- orthorhombic Al2NbW5 (Cmmm, #65): DFT-PBEsol volume of the conventional unit cell (32 atoms) 499.9 Å³
- tetragonal LaMnNiSi2 (I-4m2, #119): DFT-r2SCAN conventional cell volume (Z = 2) 173.1 Å³, volume per atom 17.31 Å³
- rhombohedral PbPd2Sn3 (R3m, #160): DFT-PBEsol volume of the unit cell (hexagonal axes, 18 atoms) 414.0 Å³, volume per atom 23.00 Å³
- Ba2ZnUO6 (Fm-3m): r2SCAN+U unit cell volume 592.8 Å³, number of atoms in the cell 40